{"formula": "Cd₃Zn₂S₄Te", "sg": "R3m, #160", "xc": "PET-MAD-S 1.6 (machine-learned potential)", "bulk modulus B0 [GPa]": 59}
{"formula": "MnZr(AsO4)2", "sg": "I-4m2", "xc": "r²SCAN+U", "K/G": 2.35, "vl [km/s]": 7.11, "transverse sound velocity [km/s]": 3.70, "mean sound speed [km/s]": 4.14, "T_Debye [K]": 542, "minimum lattice thermal conductivity κ_min [W m⁻¹ K⁻¹]": 1.6}
{"formula": "LiLa2CuO2S2", "sg": "P-4m2", "xc": "SevenNet-l3i5 (machine-learned potential)", "Hill-averaged shear modulus GH [GPa]": 36.04, "modulus of elasticity (Hill average) [GPa]": 93.58, "c11 [GPa]": 154.5, "c12 [GPa]": 50.86, "c13 [GPa]": 53.59, "c33 [GPa]": 91.49}
{"formula": "LiNO3", "sg": "R-3c", "case": "electrons", "xc": "HSE06 with spin–orbit coupling", "S at carrier concentration 1e+18 cm⁻³ and T = 300 K [uV/K]": -716, "S at carrier concentration 1e+19 cm⁻³ and T = 300 K [uV/K]": -518, "S at carrier concentration 1e+20 cm⁻³ and T = 300 K [uV/K]": -320, "S at carrier concentration 1e+21 cm⁻³ and T = 300 K [uV/K]": -131}
{"formula": "Y₂CuGa", "sg": "P4/mmm, #123", "xc": "DFT-r2SCAN", "volume [Å^3/atom]": 21.9}
{"formula": "Sr₅O₄", "sg": "I4/m, #87", "xc": "DFT-r2SCAN", "magnetic moment per atom [μB per atom]": 0.00}
{"formula": "MgRuCuGa", "sg": "Pmmm, #47", "xc": "DFT-r2SCAN", "Ru 4d contribution to N(EF) in states per eV per Ru atom": 0.63, "Cu 3d contribution to N(EF) in states per eV per Cu atom": 0.10, "Ga 4s contribution to N(EF) in states per eV per Ga atom": 0.017, "Ga 4p contribution to N(EF) in states per eV per Ga atom": 0.32}
{"formula": "Tl₂BeCl₄", "sg": "P2₁/m, #11", "xc": "r²SCAN+rVV10", "electron DOS effective mass [mₑ]": 0.83, "conduction band effective density of states Nc at 300 K [per cm³]": 1.9e+19, "energy separation to the next conduction band [eV]": 0.08, "hole effective mass mh* [mₑ]": 1.6, "hole DOS mass mdh [mₑ]": 3.9, "effective density of states at the valence band edge at 300 K [per cm³]": 1.9e+20}
{"formula": "CaFe₂F₁₀", "sg": "Pc, #7", "xc": "r²SCAN+U", "mean Ca Bader volume [Å^3]": 12.0, "mean Fe Bader volume [Å^3]": 6.4, "mean F Bader volume [Å^3]": 15.8}
{"formula": "MnRuPtZn", "sg": "F4̄3m, #216", "xc": "r²SCAN with spin–orbit coupling", "Ru orbital moment for magnetization along [110] [μB]": -0.024}
{"formula": "Ga2Te5", "sg": "Cmc21", "case": "holes", "xc": "r²SCAN with spin–orbit coupling", "remark": "The undoped crystal's own electrons and holes change the coefficient by 10 μV/K or more up to 10¹⁹ per cm³ at 900 K, and the second set's often at heavier doping and lower temperature too. Those values hang on the gap, and on giving electrons and holes the same relaxation time. r2SCAN usually makes a gap too narrow", "S at carrier concentration 1e+18 cm⁻³ and T = 900 K [uV/K]": 146, "S at carrier concentration 1e+19 cm⁻³ and T = 900 K [uV/K]": 496, "S at carrier concentration 1e+20 cm⁻³ and T = 900 K [uV/K]": 322, "S at carrier concentration 1e+21 cm⁻³ and T = 900 K [uV/K]": 128}
{"formula": "Sr2Pt4Ge3Bi", "sg": "P-4m2", "xc": "DFT-r2SCAN", "6s orbital population per Bi atom (occupied states)": 1.8, "occupied Bi 6s band center relative to the Fermi level [eV]": -11.52, "6p orbital population per Bi atom (occupied states)": 3.4, "occupied Bi 6p band center relative to the Fermi level [eV]": -3.81}
{"formula": "SrCu₂As₂", "sg": "P4/nmm, #129", "xc": "DFT-r2SCAN", "Sr 4d contribution to N(EF) in states per eV per Sr atom": 0.15, "Cu 3d contribution to N(EF) in states per eV per Cu atom": 0.20, "As 4s contribution to N(EF) in states per eV per As atom": 0.027, "As 4p contribution to N(EF) in states per eV per As atom": 0.48}
{"formula": "NaAgGeBr4", "sg": "Imma", "xc": "r²SCAN+rVV10", "ΔEf [eV atom⁻¹]": -0.84}
{"formula": "BaCaS₂", "sg": "R3̄m, #166", "case": "(0001)-plane biaxial strain: +0.8%", "xc": "DFT-r2SCAN", "lowest zone-center optical phonon frequency (negative if imaginary) [cm-1]": 105.8}
{"formula": "VFePt₂", "sg": "Pmmn, #59", "xc": "DFT-r2SCAN", "elastic stiffness C44 [GPa]": 94.6, "elastic stiffness C55 [GPa]": 71.3, "elastic stiffness C66 [GPa]": 87.8}
{"formula": "NbIn", "sg": "P2₁/m, #11", "xc": "DFT-r2SCAN", "volume [Å^3/atom]": 19.6}
{"formula": "CsMnICl₆", "sg": "C2, #5", "xc": "r²SCAN+U+rVV10", "absolute local spin moment on Mn including SOC [μB]": 3.72, "absolute local spin moment on I including SOC [μB]": 0.28, "net spin magnetic moment including spin–orbit interaction [μB per formula unit]": 3.05}
{"formula": "Tb₂Ni₂Al", "sg": "Immm, #71", "xc": "DFT-r2SCAN", "bulk modulus B0 [GPa]": 96}
{"formula": "Y₄Zn₃Sn", "sg": "R3̄m, #166", "xc": "DFT-HSE06", "calculated band gap Eg [eV]": 0.00}
{"formula": "Cu₁₆Mg₈FeSn₇Te₃₂", "sg": "I4̄2m, #121", "xc": "r²SCAN+rVV10", "mass density [g/cm³]": 5.48, "decomposition energy ΔEd (compound minus competing phases) [meV atom⁻¹]": 38, "cohesive energy per atom [eV atom⁻¹]": 3.31, "D(EF) [per eV per atom]": 0.13}
{"formula": "amorphous aluminum magnesium oxide (Mg/(Al+Mg) = 0.29)", "xc": "r²SCAN+rVV10", "remark": "a learned potential made the glass; this method failed its lab check; its conductivities tend to be low", "thermal conductivity (Allen-Feldman, 600 K) [W m⁻¹ K⁻¹]": 1.86}
{"formula": "FrPaS₃", "sg": "Pm3̄m, #221", "xc": "r²SCAN+rVV10", "volume [Å^3/atom]": 29.5}
{"formula": "CsYO₂", "sg": "R3̄m, #166", "xc": "DFT-r2SCAN", "lowest zone-center optical phonon frequency (negative if imaginary) [cm-1]": 56.31, "mean phonon thermal conductivity κph at a temperature of 300 K [W m⁻¹ K⁻¹]": 6.736, "phonon thermal conductivity perpendicular to the c-axis at 300 K [W m⁻¹ K⁻¹]": 7.874, "κL,c(300 K) [W m⁻¹ K⁻¹]": 4.460, "average lattice thermal conductivity of the isotopically pure crystal at 300 K [W m⁻¹ K⁻¹]": 6.738}